Calculated properties

compound	symmetry	system	measured	theory	result
Al3CuPd2Zn3	P-62m, No. 189	-	-	r2SCAN	number of 4d electrons per palladium atom in filled states 9.4; barycentre of the filled part of the Pd 4d band referenced to the Fermi energy -3.95 eV; number of 3d electrons per copper atom in filled states 9.8; barycentre of the filled part of the Cu 3d band referenced to the Fermi energy -3.62 eV; number of 3d electrons per zinc atom in filled states 10; barycentre of the filled part of the Zn 3d band referenced to the Fermi energy -7.79 eV
beta-NaFeO2-type zinc germanium nitride	-	nitrogen self-interstitial	-	HSE06	(2+/+) defect level above the top of the valence band 0.87 eV; (2+/+) defect level below the bottom of the conduction band 2.39 eV; (+/0) defect level above the top of the valence band 1.57 eV; (+/0) defect level below the bottom of the conduction band 1.68 eV; (0/-) defect level above the top of the valence band 2.68 eV; (0/-) defect level below the bottom of the conduction band 0.57 eV
Br9Cs3Ge2	P3m1, No. 156	-	-	r2SCAN+rVV10	formation enthalpy -1.29 eV/atom
CoO12Pu3Rb2	R-3m, No. 166	-	-	r2SCAN	energy above hull (E_hull) 101 meV/atom; crystal binding energy relative to isolated atoms 5.07 eV/atom; calculated density 6.55 g/cm³; energy of formation including the spin-orbit interaction -2.381 eV/atom
lead titanate	Cc, No. 9	-	PbTiO3 (P4mm): density 7.9 g/cm³ (single crystal); PbTiO3 (tetragonal, P4mm): formation enthalpy -1145.2 kJ/mol, or -2.3738 eV/atom (298 K)	r2SCAN	energy above hull (E_hull) 85 meV/atom; crystal binding energy relative to isolated atoms 5.66 eV/atom; calculated density 6.75 g/cm³; energy of formation including the spin-orbit interaction -2.405 eV/atom
Cu2MnGaSe4	I-42m	-	-	r2SCAN	vibrational contribution to the free energy at 50 K 27 meV/atom; vibrational contribution to the free energy at 100 K 22 meV/atom; vibrational contribution to the free energy at 200 K 0.0 meV/atom; vibrational contribution to the free energy at 298 K -33 meV/atom; vibrational contribution to the free energy at 600 K -177 meV/atom; vibrational contribution to the free energy at 1000 K -429 meV/atom
CCrWZr	P-6m2, No. 187	-	-	PBEsol	average volume per atom 13.4 Å3/atom
AgBaGa11	C2/m, No. 12	-	-	r2SCAN	plasma energy ħω_p 5.86 eV; root mean square (RMS) electron velocity on the Fermi surface 8.84 ×10⁵ m/s; product of resistivity and mean free path 13.5 ×10⁻¹⁶ Ω m²; smallest intraband plasma frequency 5.09 eV; largest principal plasma frequency 6.40 eV; figure of merit ρλ along the optimal transport axis 11.4 ×10⁻¹⁶ Ω m²
Bi2O7Sr2	Imma, No. 74	under uniaxial strain of -1.6% in the [001] direction	-	HSE06	lowest zone-centre optic mode frequency (negative when imaginary) 55.13 cm^-1
Li2Nb4O11	C2/c, No. 15	-	-	r2SCAN	Bader partial charge averaged over Li sites 0.92 e; Bader partial charge averaged over Nb sites 2.91 e; Bader partial charge averaged over O sites -1.23 e
Ba3Sb	P21/m	-	-	r2SCAN+rVV10	exfoliation energy 42.0 meV Å⁻²; E_exfoliation 204 meV/atom; N(EF) of the monolayer 0.64 per eV per atom; monolayer work function 2.70 eV; monolayer total magnetic moment 0.80 μB per formula unit
Au6SnSr12	Im-3, No. 204	-	-	r2SCAN	DOS at the Fermi level (SOC included) 0.76 per eV per atom
CrCs2NiS4	Fddd, No. 70	-	-	r2SCAN+rVV10	theoretical bandgap energy 0.22 eV
SrCaAuBi	F-43m	-	-	r2SCAN+rVV10	ratio of bulk to shear moduli (K/G) 2.00; longitudinal wave speed cL 3.10 km s⁻¹; transverse sound velocity 1.70 km s⁻¹; average sound speed v_avg 1.89 km s⁻¹; ΘD 184 K; theoretical minimum κL 0.38 W/(m K)
Sr2ZnBiSb	Cmc21	-	-	r2SCAN+rVV10 and r2SCAN	Fröhlich electron-phonon coupling parameter for holes 0.485; binding energy E_pol of a hole polaron 8.7 meV; polaron-renormalized hole effective mass 0.25 m_e; average ħω_LO 18 meV
RbKMnS3	P-1	-	-	r2SCAN+rVV10	energy above hull (E_hull) 75 meV/atom; crystal binding energy relative to isolated atoms 3.51 eV/atom; calculated density 2.77 g/cm³